Crystal & Space group & Theory & Result \\
\hline
AgMnNpS4 (silver manganese neptunium sulfide) & Imma, No. 74 & DFT (r2SCAN) & cohesive energy 4.32 eV/atom; density 5.70 g/cm³ \\
Mg18Hg17InS36 & C2 & r2SCANh & density 4.87 g/cm³; energy above competing phases 48 meV/atom \\
Hf3RhPd2Al3 & P-62m & DFT (r2SCAN) & states at the Fermi level per eV per atom of its element (Hf 5d) 0.87; states at the Fermi level per eV per atom of its element (Rh 4d) 0.44; states at the Fermi level per eV per atom of its element (Pd 4d) 0.22; states at the Fermi level per eV per atom of its element (Al 3p) 0.41 \\
Ca2Pd3Ga2 intermetallic & C2/m, No. 12 & DFT (r2SCAN) & nearest neighbours (Pd–Ga) 2.52 Å; nearest neighbours (Ca–Ga) 2.99 Å \\